Task: estimate the HSE06 hybrid DFT result for KLaBaF6 [P3].
Answer: mean atomic volume 16.7 Å³/atom